Calculated properties

crystal, symmetry, system, theory, remark, result
KLiS, P6₃/mmc, -, r2SCAN+SOC, -, spin-orbit-induced spin splitting in the valence band 0.00 meV; α (VB spin splitting) 0.00 eV Å; energy separation of the spin-split conduction bands 0.00 meV; spin-splitting parameter α of the conduction band 0.00 eV Å
Mg2ScSe3, C2/m, -, DFT-r2SCAN, -, Sc 3d PDOS at EF (states/eV/Sc atom) 0.73; Se 4p PDOS at EF (states/eV/Se atom) 0.020
Sr₂ZnSi, P2₁/m, -, DFT-r2SCAN, -, real dielectric function ε1(633 nm) 0.08; imaginary part of the dielectric function at 633 nm 15
Cd(BrO₃)₂·2H₂O, P2₁2₁2₁, -, r2SCAN+SOC, -, spin-orbit-induced spin splitting in the valence band 4 meV; energy separation of the spin-split conduction bands 13 meV; spin-splitting parameter α of the conduction band 0.21 eV Å
PdPtCl₆, C2/m, -, r2SCAN+rVV10 shifted to the HSE06 gap, -, calculated absorption onset relative to the band gap 0.42 eV; energy at which direct absorption first reaches 10 per micrometre 2.54 eV; direct contribution to the absorption coefficient at 589 nm 0.78 per μm; η_max of an ideal 0.5 μm thick solar cell (direct transitions only) 15.6 %
Sr2CoRh, R3m, -, DFT-r2SCAN, -, shear elastic modulus 12 GPa; Young's modulus E 32 GPa
LaIn, P4/mmm, -, DFT-r2SCAN, -, lightness (L*) 82; CIE 1976 a* coordinate -2; b* (CIELAB color) 2; C* value in CIELAB color space 3
InGa₂AlO₆, R3̄, at 5 GPa, DFT-r2SCAN, -, lowest optical phonon frequency at Γ (imaginary shown as negative) 118.9 cm-1; orientation-averaged phonon thermal conductivity at 300 K 8.488 W/m-K; κph(300 K) perpendicular to the c axis 8.851 W/m-K; directionally averaged lattice thermal conductivity at 300 K without isotope scattering 8.506 W/m-K
MgYSn₂, P4/mmm, -, HSEsol, -, lowest optical phonon frequency at Γ (imaginary shown as negative) 87.47 cm-1
scheelite gadolinium vanadate, -, -, r2SCAN and HSE06, -, position of the strongest infrared absorption band 748 cm-1; intensity of the strongest IR band 3531 km/mol; total integrated IR intensity 6426 km/mol; largest ωLO among the polar modes 928 cm-1
ZrSiSb2, Pm, -, DFT-r2SCAN, -, number of electrons in occupied 4d states per Zr atom 3.2; DOS-weighted average of E − EF over occupied Zr 4d states -2.73 eV; number of electrons in occupied 3p states per Si atom 2.7; DOS-weighted average of E − EF over occupied Si 3p states -4.16 eV; number of electrons in occupied 5s states per Sb atom 1.6; DOS-weighted average of E − EF over occupied Sb 5s states -9.67 eV
Rh3Ni5, I-4m2, -, MACE-MPA-0 (machine-learned potential), without LO-TO splitting, highest-frequency Γ mode without LO–TO splitting 223 cm-1